First-principles data

According to DFT (r2SCAN), monoclinic LaErS$_{3}$ [#11] (remark: 4f levels left out) has an E$_{hull}$ of 0.0 meV per atom and a mass per unit volume of 5.68 g/cm^3.
At the r2SCAN+rVV10 level, orthorhombic C$_{6}$H$_{4}$ClN$_{3}$ [#43] shows an E$_{hull}$ of 465 meV per atom, a cohesion energy of 4.94 eV/atom and a mass per unit volume of 1.64 g/cm^3.
According to r2SCAN+rVV10, trigonal CaI$_{2}$·6H$_{2}$O [#150] has an E$_{hull}$ of 0.0 meV per atom, a cohesion energy of 3.61 eV/atom, a mass per unit volume of 2.68 g/cm^3 and a ΔE$_{f}$ with SOC of -1.211 eV/atom. Measurements on CaI2·6H2O (P321) find a density of 2.55 g/cm³ (298 K).
At the DFT (r2SCAN) level, monoclinic Cu$_{3}$Zn$_{3}$(AsO$_{4}$)$_{4}$ [#14] shows an E$_{hull}$ of 27 meV per atom, a cohesion energy of 4.10 eV/atom and a mass per unit volume of 5.02 g/cm^3.
According to DFT (r2SCAN), cubic Na$_{8}$TiP$_{4}$ [#227] has an E$_{hull}$ of 0.0 meV per atom, a cohesion energy of 2.71 eV/atom and a mass per unit volume of 1.97 g/cm^3.
According to r2SCAN+rVV10, Rb2SrZn2S4 [C2/m] has an E$_{hull}$ of 22 meV per atom, a cohesion energy of 3.61 eV/atom and a mass per unit volume of 3.68 g/cm^3.
At the r2SCAN+rVV10 level, triclinic KHg$_{2}$AuCl$_{8}$ [#2] shows an E$_{hull}$ of 48 meV per atom, a cohesion energy of 2.35 eV/atom, a mass per unit volume of 4.56 g/cm^3 and a ΔE$_{f}$ with SOC of -0.960 eV/atom.
At the r2SCAN+U level, BaPuBr6 [R-3] shows an E$_{hull}$ of 35 meV per atom and a mass per unit volume of 4.62 g/cm^3.
At the r2SCAN+rVV10 level, orthorhombic Na$_{2}$LiGaBr$_{4}$ [#74] shows an E$_{hull}$ of 87 meV per atom, a cohesion energy of 3.02 eV/atom and a mass per unit volume of 3.56 g/cm^3.
According to DFT (r2SCAN), Y2SbH3 [C2/m] has an E$_{hull}$ of 28 meV per atom, a cohesion energy of 3.88 eV/atom, a mass per unit volume of 5.38 g/cm^3 and a ΔE$_{f}$ with SOC of -0.915 eV/atom.
At the DFT (r2SCAN) level, hexagonal Cd$_{5}$(AsO$_{4}$)$_{3}$Cl [#176] shows an E$_{hull}$ of 0.0 meV per atom, a cohesion energy of 3.80 eV/atom and a mass per unit volume of 5.84 g/cm^3.
At the r2SCAN+rVV10 level, triclinic C$_{4}$H$_{12}$O$_{14}$P$_{2}$Zn [#2] shows an E$_{hull}$ of 83 meV per atom, a cohesion energy of 4.52 eV/atom and a mass per unit volume of 2.27 g/cm^3.
At the r2SCAN+U level, Cs2NaPuBr6 [Fm-3m] shows an E$_{hull}$ of 0.0 meV per atom and a mass per unit volume of 4.43 g/cm^3.
At the r2SCAN+rVV10 level, struvite-type TlMgPO$_{4}$·6H$_{2}$O shows an E$_{hull}$ of 0.0 meV per atom, a cohesion energy of 4.04 eV/atom, a mass per unit volume of 3.12 g/cm^3 and a ΔE$_{f}$ with SOC of -1.459 eV/atom.
According to r2SCAN+U, ZnCrP2O7 [P21/c] has an E$_{hull}$ of 40 meV per atom and a mass per unit volume of 3.82 g/cm^3.
At the DFT (r2SCAN) level, trigonal LiInAs [#164] shows an E$_{hull}$ of 0.0 meV per atom, a cohesion energy of 2.85 eV/atom and a mass per unit volume of 4.76 g/cm^3.
According to r2SCAN+rVV10, monoclinic Cs$_{2}$Y$_{2}$ZrSe$_{6}$ [#12] has an E$_{hull}$ of 0.0 meV per atom, a cohesion energy of 4.87 eV/atom and a mass per unit volume of 4.62 g/cm^3.
At the DFT (r2SCAN) level, monoclinic Li$_{3}$OsO$_{4}$ [#13] shows an E$_{hull}$ of 9 meV per atom, a cohesion energy of 4.82 eV/atom, a mass per unit volume of 6.33 g/cm^3 and a ΔE$_{f}$ with SOC of -1.798 eV/atom.
According to DFT (r2SCAN), monoclinic KYSiS$_{4}$ [#4] has an E$_{hull}$ of 0.0 meV per atom, a cohesion energy of 4.71 eV/atom and a mass per unit volume of 2.72 g/cm^3.
At the DFT (r2SCAN) level, triclinic Ba$_{2}$Zn$_{2}$B$_{6}$O$_{13}$ [#2] shows an E$_{hull}$ of 0.0 meV per atom, a cohesion energy of 6.16 eV/atom and a mass per unit volume of 4.01 g/cm^3.
At the r2SCAN+U level, AgCoO2 [P63/mmc] shows an E$_{hull}$ of 0.0 meV per atom and a mass per unit volume of 7.57 g/cm^3.
According to DFT (r2SCAN), tetragonal PdGaRhO$_{6}$ [#102] has an E$_{hull}$ of 48 meV per atom, a cohesion energy of 4.27 eV/atom and a mass per unit volume of 6.69 g/cm^3.
At the DFT (r2SCAN) level, monoclinic BaNp(PO$_{4}$)$_{2}$ [#15] shows an E$_{hull}$ of 0.0 meV per atom, a cohesion energy of 6.06 eV/atom, a mass per unit volume of 5.94 g/cm^3 and a ΔE$_{f}$ with SOC of -3.072 eV/atom.
According to DFT (r2SCAN), rhombohedral KAuF$_{6}$ (potassium hexafluoroaurate) [#166] has an E$_{hull}$ of 6 meV per atom, a cohesion energy of 2.88 eV/atom, a mass per unit volume of 4.81 g/cm^3 and a ΔE$_{f}$ with SOC of -1.725 eV/atom.